formula	symmetry	functional	result
Ru₃IrO₈	Immm	DFT-r2SCAN	total spin moment 0.50 μB/formula unit
Zn₃GaRhO₆	R3m	DFT-r2SCAN	magnetic moment 0.00 μB/formula unit
double perovskite lanthanum zinc titanate	-	DFT-r2SCAN	total spin moment per formula unit 0.00 μB
AcB₃O₆	R3̄c	r2SCAN+rVV10	total spin moment 0.00 μB per formula unit